First-principles data

## Fe2W (space group No. 194)
DFT (r2SCAN) results
unscreened free-electron (Drude) plasma energy: 2.92 eV
energy of the lowest plasmon mode: 22.00 eV
solar absorptance of an opaque sample: 39 %
daylight transmission at 10 nm thickness: 13 %
hyperbolic bandwidth: 0.00 eV
absorptive part ε_2 of the interband dielectric function averaged from 800 to 2500 nm: 49

## Hf6RuSi2 (space group P-62m)
DFT (r2SCAN) results
unscreened free-electron (Drude) plasma energy: 3.52 eV
minimum Drude plasma frequency over polarization directions: 2.61 eV
energy of the lowest plasmon mode: 18.31 eV
−ε′/ε″ (633 nm): 0.03
solar absorptance of an opaque sample: 42 %
daylight transmission at 10 nm thickness: 26 %

## CoZnGe (space group P4/nmm)
DFT (r2SCAN) results
unscreened free-electron (Drude) plasma energy: 4.84 eV
minimum Drude plasma frequency over polarization directions: 4.77 eV
energy of the lowest plasmon mode: 16.66 eV
solar absorptance of an opaque sample: 47 %
daylight transmission at 10 nm thickness: 32 %
hyperbolic bandwidth: 0.00 eV

## Mo3CsTe3 (space group No. 176)
r2SCAN+rVV10 results
unscreened free-electron (Drude) plasma energy: 1.50 eV
minimum Drude plasma frequency over polarization directions: 0.17 eV
energy of the lowest plasmon mode: 0.67 eV
interband absorption edge: 1.41 eV
width of the transparent window on the high-energy side of the plasmon: 0.75 eV
solar absorptance of an opaque sample: 64 %